Calculated properties

Calculations on Li2Sr2ZrS5 [#12] with DFT-r2SCAN yield a unit cell volume (Z = 2) of 432.6 Å³ and a volume per atom of 21.63 Å³.
With DFT-r2SCAN, we obtain for Hf2TiPd [#123] a conventional cell volume (Z = 1) of 75.40 Å³.
Calculations on Cd3ZnS4 [#215] with HSEsol yield a cell volume of 185.4 Å³, a number of atoms in the cell of 8 and a volume per atom of 23.17 Å³.
Calculations on HfZrB [P2/m] with DFT-r2SCAN yield a unit-cell volume (Z = 4) of 198.8 Å³.